First-principles data

| Crystal | Symmetry | System | Functional | Remark | Result |
|---|---|---|---|---|---|
| epsilon-TaN | P-62m, no. 189 | Bi_Ta (6-fold site), 1-in-18 replacement | HSE06 | doubtful: it includes the strain energy of another functional's geometry | substitution energy 8.21 eV |
| Ag3 P6 Si3 Sn2 | I-43m, no. 217 | - | r2SCAN | - | elastic constant (C11) 110 GPa; elastic constant (C12) 59.4 GPa; elastic constant (C44) 52.2 GPa |
| VSe2 | Cmce | - | r²SCAN+rVV10 | - | hole density of states mass 1.8 m_e; effective density of valence states at 300 K 6.2e+19 per cm³; distance to the next valence band of its spin 0.00 eV |
| CaMg5As4 | P-3m1 | +2% biaxial strain in the (0001) plane, other dimensions held | PBEsol | - | hole mass (harmonic mean over directions) 0.176 m_e; energy relative to the unstrained cell 7.501 meV/atom; mean in-plane stress, positive in tension 2.644 GPa |
| (010)-oriented monoclinic CoAs2 surface | - | NSP calculation | r2SCAN | - | surface energy 1.36 J/m2 |
| Ti6ZnAl5 | Cmmm | - | r2SCAN | - | states at the Fermi level 0.46 per eV per atom |
| (103)-oriented Al1 La1 Pd2 Zn1 surface | P4/nmm, no. 129 | - | r2SCAN | - | surface energy 1.14 J/m2 |
| Sc2MgAu3 | P-3m1 | - | r2SCAN | - | permittivity at 633 nm (ε1) -5.7; permittivity at 633 nm (ε2) 6.5 |
| In1 Rh1 Tm4 | F-43m, no. 216 | - | r2SCAN | - | wavelength (dip in reflectance) 600 nm; reflectance (dip in reflectance) 45 % |
| Ga2 Ni1 Pt2 Zn1 Zr3 | Amm2, no. 38 | - | r2SCAN | - | reflectance (450 nm) 52 %; reflectance (550 nm) 53 %; reflectance (633 nm) 58 %; reflectance (650 nm) 58 % |
| Se5 Ta2 | C2/c, no. 15 | - | PBEsol | - | volume 23.2 Å³/atom |
| Ge2 Ni4 Sc1 Si2 Zr2 | Immm, no. 71 | - | r2SCAN | - | mean Bader basin volume (Sc) 11.1 Å³; mean Bader basin volume (Zr) 13.2 Å³; mean Bader basin volume (Ni) 13.2 Å³; mean Bader basin volume (Ge) 20.4 Å³; mean Bader basin volume (Si) 14.5 Å³ |
| F4 H1 P1 | P21/c, no. 14 | - | r²SCAN+rVV10 | - | static dielectric constant 2.8 |
| Hg1 Pb2 S5 Sn2 | Cm, no. 8 | in the Sn2Pb2HgSe5 lattice | LDA | doubtful: the gap is so narrow that the bands may be crossed or inverted | calculated smallest direct gap 0.454 eV |
| Pd1 Zn15 | P-6m2, no. 187 | - | r2SCAN | - | bulk modulus 105 GPa |
| O6 Sb2 Sn1 Sr1 | R3, no. 146 | - | PBEsol | - | lowest optical phonon at the zone centre (negative if imaginary) 63.43 cm⁻¹; mean electronic relative permittivity 4.332; long-wavelength refractive index (mean over directions) 2.081 |